DFT results

Sc2Te3 [Fddd], Fe_{Sc}, site 16g at 0.12 0.12 0.04; r²SCAN+rVV10 with HSE06 band edges; transition level above valence band (0/-1) 0.17 eV; transition level below conduction band (0/-1) 0.43 eV
WSi [P213]; MACE-MPA-0 (machine-learned potential); lowest optical phonon at the zone centre (negative if imaginary) 86.22 cm⁻¹
Zn2SnSiP4 [I-4]; r²SCAN (remark: signs depend on the cell's orientation); electrons' part of the Pockels coefficient (r41) 2.44 pm/V; electrons' part of the Pockels coefficient (r63) 2.46 pm/V; electrons' part of the Pockels coefficient (r51) 0.66 pm/V; electrons' part of the Pockels coefficient (r13) 0.66 pm/V
P4/nmm LaOBr(001) on P63/mmc MoTe2(0001); r²SCAN+rVV10; work of separation 0.239 J/m²; shortest distance across 3.84 Å; interface dipole -0.108 eV
AgAuSn2 [R3m]; r²SCAN; permittivity at 633 nm (ε1) -25; permittivity at 633 nm (ε2) 16
amorphous Ge40Te43S17; r²SCAN+rVV10 (remark: a learned potential made the glass; this method failed its lab check; its conductivities tend to be low); Allen-Feldman thermal conductivity at 300 K 0.149 W/(m K); thermal diffusivity at 300 K 0.115 mm²/s
Ti4Nb3 [P21/m]; r²SCAN; volume 17.6 Å³/atom
KPF6 [R-3], electron carriers; r²SCAN + spin-orbit coupling; Seebeck coefficient at 300 K (doping 1e+18 per cm³) -429 μV/K; Seebeck coefficient at 300 K (doping 1e+19 per cm³) -237 μV/K; Seebeck coefficient at 300 K (doping 1e+20 per cm³) -82 μV/K
NaOsTeO6 [P312]; HSE06; calculated band gap 2.18 eV
TaW6Cu [P4/mmm]; PBEsol (remark: without LO-TO splitting); highest zone-center phonon frequency 215 cm-1
Al5C3N [P63mc], holes; r²SCAN + spin-orbit coupling (remark: The undoped crystal's own electrons and holes change the coefficient by 10 μV/K or more up to 10¹⁸ per cm³ at 900 K, and the second set's often at heavier doping and lower temperature too. Those values hang on the gap, and on giving electrons and holes the same relaxation time. r2SCAN usually makes a gap too narrow. HSE06 gives these bands a gap of 1.62 eV); Seebeck coefficient at 900 K (doping 1e+18 per cm³) 540 μV/K; Seebeck coefficient at 900 K (doping 1e+19 per cm³) 552 μV/K; Seebeck coefficient at 900 K (doping 1e+20 per cm³) 356 μV/K; Seebeck coefficient at 900 K (doping 1e+21 per cm³) 156 μV/K
MnGeN2 [Pna21], at 300 K; r²SCAN; lattice thermal conductivity within one 100 nm grain (a) 14 W/(m K); lattice thermal conductivity within one 100 nm grain (b) 13 W/(m K); lattice thermal conductivity within one 100 nm grain (c) 16 W/(m K)